Formula & Symmetry & Theory & Result \\
\hline
Cd$_{2}$Zn$_{2}$Se$_{3}$Te & Cm, #8 & r2SCAN meta-GGA & mean electron effective mass 0.10 electron masses \\
Rb3Bi2Br9 & P21/c & r²SCAN+rVV10 shifted to the HSE06 gap & refractive index at long wavelengths 2.02; electronic permittivity 4.06; refractive index at 589 nm 2.12; birefringence at long wavelengths 0.013; birefringence at 589 nm 0.014; Abbe number 12 \\